First-principles data

Calculations on tetragonal Sr-Cu-Zn-Ga compound Sr2Cu3ZnGa4 (P-4m2) with r2SCAN meta-GGA yield a states at the Fermi level of 0.44 per eV per atom. Calculations on monoclinic Ba-Ir-In-Sn compound Ba2Ir2In3Sn (Cm) with r2SCAN meta-GGA yield a states at the Fermi level of 0.45 per eV per atom. With r2SCAN meta-GGA, we obtain for hexagonal niobium aluminum carbide (Nb3AlC2) (P63/mmc) a states at the Fermi level of 0.24 per eV per atom. Calculations on La2Co2Ag (Cmmm) with r2SCAN meta-GGA yield a states at the Fermi level of 0.54 per eV per atom.